Simulation summary

mBJ run on Sc2CuLiS4 (I-42m, No. 121), on the lattice of LiCuSc2Se4 finished: computed min. direct gap = 1.623 eV
DSH run on In4YLa3S12 (Pm, No. 6) finished: computed min. direct gap = 2.832 eV
LC-ωPBE run on post-perovskite MgSiO3, at 4.5 GPa finished: computed min. direct gap = 13.46 eV, median energy of optical transitions = 22.32 eV; vs expt.: MgSiO3 (enstatite, Pbca) at ambient pressure: band gap 8.8 eV (300 K, normal-incidence specular reflectance)
r²SCAN run on K2SCl4IBr (I4) finished: computed min. direct gap = 2.087 eV